Calculated properties

Crystal & Space group & Method & Im ε_inter at ħω = 3 eV & Im ε_inter at ħω = 5 eV \\
\hline
VRuAg2 & No. 129 & DFT-r2SCAN & 15 & 8.2 \\